MoO$_{3}$ in No. 7 / r2SCAN+rVV10 and r2SCAN (remark: signs depend on the cell's orientation) / e$_{11}$: -4.42 C/m2 / e$_{12}$: 1.97 C/m2 / e$_{13}$: 1.25 C/m2 / e$_{15}$: 0.29 C/m2 / e$_{24}$: 4.32 C/m2 / e$_{26}$: -0.30 C/m2
La2MnNi9 in P4/mmm / r2SCAN / total magnetic moment per atom: 0.52 μ_B/atom
SnAlGa$_{5}$ in No. 123 / r2SCAN / shortest Ga–Al bond length: 2.85 angstrom / closest Ga–Ga contact distance: 2.85 angstrom / shortest Ga–Sn bond length: 2.95 angstrom
Ba(OH)2·3H2O in Pnma, electrons / HSE06 + SOC / S (600 K, doping 1e+18 cm⁻³): -483 μV K⁻¹ / S (600 K, doping 1e+19 cm⁻³): -288 μV K⁻¹ / S (600 K, doping 1e+20 cm⁻³): -117 μV K⁻¹